{"formula": "Ti2TaRh3", "sg": "P4/mmm, no. 123", "xc": "r2SCAN meta-GGA", "absorption cross section per unit volume of a small sphere in water from 400 to 700 nm [μm²/μm³]": 11, "absorption cross section per unit volume of a small sphere in water from 700 to 1350 nm [μm²/μm³]": 5.0}
{"formula": "Y3PdZn3Ge2", "sg": "P-62m, no. 189", "xc": "r2SCAN meta-GGA", "absorption cross section per unit volume of a small sphere in water from 400 to 700 nm [μm²/μm³]": 12, "absorption cross section per unit volume of a small sphere in water from 700 to 1350 nm [μm²/μm³]": 5.3}
{"formula": "Y8Si3SeS4", "sg": "R-3m", "xc": "r2SCAN meta-GGA", "absorption cross section per unit volume of a small sphere in water from 400 to 700 nm [μm²/μm³]": 18, "absorption cross section per unit volume of a small sphere in water from 700 to 1350 nm [μm²/μm³]": 10}
{"formula": "Th3Si2", "sg": "P4/mbm, no. 127", "xc": "r2SCAN meta-GGA", "absorption cross section per unit volume of a small sphere in water from 400 to 700 nm [μm²/μm³]": 15, "absorption cross section per unit volume of a small sphere in water from 700 to 1350 nm [μm²/μm³]": 3.6}
{"formula": "Ba2Zn3Ga", "sg": "Cm", "xc": "r2SCAN meta-GGA", "absorption cross section per unit volume of a small sphere in water from 400 to 700 nm [μm²/μm³]": 19, "absorption cross section per unit volume of a small sphere in water from 700 to 1350 nm [μm²/μm³]": 5.7}
{"formula": "ErRhSn", "sg": "P-62m", "xc": "r2SCAN meta-GGA", "absorption cross section per unit volume of a small sphere in water from 400 to 700 nm [μm²/μm³]": 12, "absorption cross section per unit volume of a small sphere in water from 700 to 1350 nm [μm²/μm³]": 6.1}
{"formula": "La3YCo", "sg": "C2/m, no. 12", "xc": "r2SCAN meta-GGA", "absorption cross section per unit volume of a small sphere in water from 400 to 700 nm [μm²/μm³]": 16, "absorption cross section per unit volume of a small sphere in water from 700 to 1350 nm [μm²/μm³]": 4.9}
{"formula": "Sr2NiIr3Sb4", "sg": "P-4m2, no. 115", "xc": "r2SCAN meta-GGA", "absorption cross section per unit volume of a small sphere in water from 400 to 700 nm [μm²/μm³]": 27, "absorption cross section per unit volume of a small sphere in water from 700 to 1350 nm [μm²/μm³]": 7.0}
{"formula": "TaSeS2", "sg": "Pnma, no. 62", "xc": "r2SCAN meta-GGA", "absorption cross section per unit volume of a small sphere in water from 400 to 700 nm [μm²/μm³]": 19, "absorption cross section per unit volume of a small sphere in water from 700 to 1350 nm [μm²/μm³]": 5.7}
{"formula": "Mg8In2Sn", "sg": "C2/m, no. 12", "xc": "r2SCAN meta-GGA", "absorption cross section per unit volume of a small sphere in water from 400 to 700 nm [μm²/μm³]": 6.5, "absorption cross section per unit volume of a small sphere in water from 700 to 1350 nm [μm²/μm³]": 2.0}
{"formula": "VNi5In", "sg": "P4/mmm, no. 123", "xc": "r2SCAN meta-GGA", "absorption cross section per unit volume of a small sphere in water from 400 to 700 nm [μm²/μm³]": 11, "absorption cross section per unit volume of a small sphere in water from 700 to 1350 nm [μm²/μm³]": 2.4}
{"formula": "MnNpO4", "sg": "Cmmm, no. 65", "xc": "r2SCAN+U", "absorption cross section per unit volume of a small sphere in water from 400 to 700 nm [μm²/μm³]": 7.6, "absorption cross section per unit volume of a small sphere in water from 700 to 1350 nm [μm²/μm³]": 7.7}
{"formula": "Cs3CaIn2Br9", "sg": "P-3m1", "xc": "r2SCAN+rVV10", "absorption cross section per unit volume of a small sphere in water from 400 to 700 nm [μm²/μm³]": 1.9, "absorption cross section per unit volume of a small sphere in water from 700 to 1350 nm [μm²/μm³]": 11}
{"formula": "Ag5(SeO4)F2", "sg": "Amm2, no. 38", "xc": "r2SCAN meta-GGA", "absorption cross section per unit volume of a small sphere in water from 400 to 700 nm [μm²/μm³]": 6.0, "absorption cross section per unit volume of a small sphere in water from 700 to 1350 nm [μm²/μm³]": 25}
{"formula": "Sc4RhZn3", "sg": "P4/mmm, no. 123", "xc": "r2SCAN meta-GGA", "absorption cross section per unit volume of a small sphere in water from 400 to 700 nm [μm²/μm³]": 19, "absorption cross section per unit volume of a small sphere in water from 700 to 1350 nm [μm²/μm³]": 7.9}
{"formula": "Ca2Ir3Al9", "sg": "Cmcm, no. 63", "xc": "r2SCAN meta-GGA", "absorption cross section per unit volume of a small sphere in water from 400 to 700 nm [μm²/μm³]": 13, "absorption cross section per unit volume of a small sphere in water from 700 to 1350 nm [μm²/μm³]": 7.6}
{"formula": "CaLa2SiN", "sg": "P4/mmm, no. 123", "xc": "r2SCAN meta-GGA", "absorption cross section per unit volume of a small sphere in water from 400 to 700 nm [μm²/μm³]": 14, "absorption cross section per unit volume of a small sphere in water from 700 to 1350 nm [μm²/μm³]": 9.1}
{"formula": "Zr2Mn", "sg": "P-3m1, no. 164", "xc": "r2SCAN meta-GGA", "absorption cross section per unit volume of a small sphere in water from 400 to 700 nm [μm²/μm³]": 14, "absorption cross section per unit volume of a small sphere in water from 700 to 1350 nm [μm²/μm³]": 4.0}
{"formula": "SrMg5Ir2", "sg": "Immm, no. 71", "xc": "r2SCAN meta-GGA", "absorption cross section per unit volume of a small sphere in water from 400 to 700 nm [μm²/μm³]": 23, "absorption cross section per unit volume of a small sphere in water from 700 to 1350 nm [μm²/μm³]": 5.9}
{"formula": "ScZrCSe", "sg": "P-3m1, no. 164", "xc": "r2SCAN meta-GGA", "absorption cross section per unit volume of a small sphere in water from 400 to 700 nm [μm²/μm³]": 14, "absorption cross section per unit volume of a small sphere in water from 700 to 1350 nm [μm²/μm³]": 8.8}
{"formula": "Sr3Mg2In4", "sg": "C2/m", "xc": "r2SCAN meta-GGA", "absorption cross section per unit volume of a small sphere in water from 400 to 700 nm [μm²/μm³]": 21, "absorption cross section per unit volume of a small sphere in water from 700 to 1350 nm [μm²/μm³]": 6.1}
{"formula": "BaMn2Ge2", "sg": "I4/mmm, no. 139", "xc": "r2SCAN meta-GGA", "absorption cross section per unit volume of a small sphere in water from 400 to 700 nm [μm²/μm³]": 12, "absorption cross section per unit volume of a small sphere in water from 700 to 1350 nm [μm²/μm³]": 3.4}
{"formula": "Li2PtIn", "sg": "F-43m, no. 216", "xc": "r2SCAN meta-GGA", "absorption cross section per unit volume of a small sphere in water from 400 to 700 nm [μm²/μm³]": 37, "absorption cross section per unit volume of a small sphere in water from 700 to 1350 nm [μm²/μm³]": 2.0}
{"formula": "CaY2Au3In3", "sg": "Amm2, no. 38", "xc": "r2SCAN meta-GGA", "absorption cross section per unit volume of a small sphere in water from 400 to 700 nm [μm²/μm³]": 17, "absorption cross section per unit volume of a small sphere in water from 700 to 1350 nm [μm²/μm³]": 4.0}